{"formula": "Zn3AsBr2Cl", "sg": "Pm", "xc": "B1WC", "remark": "doubtful: it includes the strain energy of another functional's geometry", "mixing enthalpy with respect to Pm Zn3AsCl3 and Pm Zn3AsBr3 [meV per atom]": -5.099}